First-principles data

We ran r2SCAN+rVV10 on MnPo (P4/nmm) and found that its bulk modulus is 19 GPa.

When TaV5Rh2 (P-4m2) is calculated with r2SCAN, the bulk modulus is 232 GPa.

When rhombohedral DyOF is calculated with r2SCAN, the bulk modulus is 154 GPa.

When MnP-type PdSn is calculated with r2SCAN, the bulk modulus is 108 GPa.

When BaRhZn2 (R3m) is calculated with PET-MAD-S 1.6 (machine-learned potential), the bulk modulus is 54 GPa.

In the lab, ZnS (F-43m) shows a bulk modulus of 77.1 GPa (cubic). When zinc-blende ZnS (F-43m) is calculated with PBEsol, the bulk modulus is 79 GPa.

We ran r2SCAN+rVV10 on PtC6N4H12Cl2 (P-1) and found that its bulk modulus is 13 GPa.

We ran r2SCAN on TaFeB (P-62m) and found that its bulk modulus is 263 GPa.

We ran r2SCAN on CsBiF6 (R-3) and found that its bulk modulus is 14 GPa.

We ran r2SCAN on LaMgNi2P2 (P-3m1) and found that its bulk modulus is 114 GPa.

When MnFe5Al6 (Cmmm) is calculated with r2SCAN, the bulk modulus is 133 GPa.

We ran r2SCAN on MgPdIn2 (Cmcm) and found that its bulk modulus is 70 GPa.

We ran r2SCAN on Hf3Zr3RhSb2 (P-62m) and found that its bulk modulus is 129 GPa.

We ran r2SCAN on Ti4VRu5 (P4/mmm) and found that its bulk modulus is 233 GPa.

We ran HSE06 on chalcopyrite CdSnAs2 (I-42d) and found that its bulk modulus is 55 GPa.

We ran r2SCAN on MnNiP (Pnma) and found that its bulk modulus is 138 GPa.